| Formula | Symmetry | Functional | Remark | Result |
|---|---|---|---|---|
| Ag₂RaCl₆ | Immm, No. 71 | hybrid DFT (HSE06) | doubtful: it relaxed to a cell whose proportions differ from the given one's by over 8% | volume of the unit cell (Z = 2) 512.0 Å³ |
| V₃NbTe₈ | R3̄m, No. 166 | rVV10 | - | unit cell volume (hexagonal axes) 985.9 Å³; number of atoms in the cell 36 |
| TiSn3S3Se5 | P3m1 | rVV10 | - | volume of the conventional unit cell (Z = 1) 297.4 Å³ |
| rock-salt SiC | Fm-3m | DFT-LDA | - | unit cell volume (8 atoms) 64.91 Å³; volume per atom 8.114 Å³ |
| In₃GaP₂Sb₂ | Amm2, No. 38 | DFT (PBEsol) | - | unit-cell volume 452.7 Å³; number of formula units Z 2; volume per atom 28.30 Å³ |
| orthorhombic perovskite sodium tantalum oxide | Pnma, No. 62 | PBE0 | - | unit cell volume (Z = 4) 235.0 Å³; volume per atom 11.75 Å³ |
| Sn2GeO6 | Pbcn | r2SCAN+rVV10 | - | volume of the unit cell 391.0 Å³; number of formula units Z 4; volume per atom 10.86 Å³ |
| FeLa₂AgO₆ | P2₁/c, No. 14 | DFT (PBE) | - | cell volume V 265.8 Å³; number of atoms in the cell 20 |
| ZnBaSb₂ | P4/nmm, No. 129 | PET-OMAD-S (machine-learned potential) | - | unit cell volume 232.7 Å³; number of atoms in the cell 8 |
| Mg₂PI | R3̄m, No. 166 | DFT-LDA | - | conventional cell volume (hexagonal axes, Z = 3) 269.2 Å³; volume per atom 22.44 Å³ |
| Si₂Al₃ | Immm, No. 71 | DFT-LDA | - | cell volume (10 atoms) 149.8 Å³ |
| ThCr2Si2-type Pd₂SrSb₂ | - | DFT (r2SCAN) | - | conventional cell volume (10 atoms) 238.1 Å³ |